DFT results

Within r2SCAN meta-GGA, tetragonal Sr-Pd-Au-Al compound Sr2PdAu3Al4 [P-4m2] is found to have a phonon-limited resistivity at 300 K of 26 μΩ cm. Rh3In [I4/mmm] (on the lattice of Pd3In) was studied in r2SCAN meta-GGA, where its phonon-limited resistivity at 300 K equals 63 μΩ cm. Within r2SCAN meta-GGA, LaAl4 [I4/mmm] is found to have a phonon-limited resistivity at 300 K of 24 μΩ cm. Within DFT (PBEsol), tetragonal AsCa2PSn2 [P4mm] is found to have a phonon-limited resistivity at 300 K of 26 μΩ cm. hexagonal Mg-Cd compound MgCd5 [P-62m] was studied in r2SCAN meta-GGA, where its phonon-limited resistivity at 300 K equals 13 μΩ cm. Within r2SCAN meta-GGA, hexagonal TaNiSi (tantalum nickel silicide) [P-62m] is found to have a phonon-limited resistivity at 300 K of 122 μΩ cm. Y3Ir2CuAl3 [P-62m] was studied in r2SCAN meta-GGA, where its phonon-limited resistivity at 300 K equals 40 μΩ cm. Within PBEsol + SOC, FeB-type hafnium monosilicide [Pnma] is found to have a phonon-limited resistivity at 300 K of 24 μΩ cm.